At the DFT-r2SCAN level, Ni$_{2}$BeAl (space group Fm$\bar{3}$m, No. 225) shows a cell volume of 165.6 Å³, a number of formula units Z of 4 and a volume per atom of 10.35 Å³.
According to DFT-r2SCAN, UIrSi (space group Cmcm, No. 63) has a cell volume of 229.2 Å³ and a number of atoms in the cell of 12.
At the DFT-r2SCAN level, LiBaUN3 (space group P21/m) shows a cell volume of 191.8 Å³, a number of atoms in the cell of 12 and a volume per atom of 15.98 Å³.
At the WC level, CsCl-type CoAl shows a cell volume of 22.73 Å³, a number of atoms in the cell of 2 and a volume per atom of 11.37 Å³.
At the DFT-r2SCAN level, Fe$_{3}$Co$_{3}$Ni$_{2}$ (space group Pmmm, No. 47) shows a cell volume of 90.00 Å³, a number of formula units Z of 1 and a volume per atom of 11.25 Å³.
At the DFT-r2SCAN level, NiAl$_{6}$TiO$_{12}$ (space group P$\bar{1}$, No. 2) shows a cell volume of 355.2 Å³ and a number of formula units Z of 2.
According to DFT (LDA), WMoO$_{6}$ (space group P4mm, No. 99) has a cell volume of 108.8 Å³, a number of formula units Z of 1 and a volume per atom of 13.60 Å³.
According to r²SCAN+D3(BJ), SnCdO$_{2}$ (space group P4mm, No. 99) has a cell volume of 66.63 Å³ and a number of formula units Z of 1.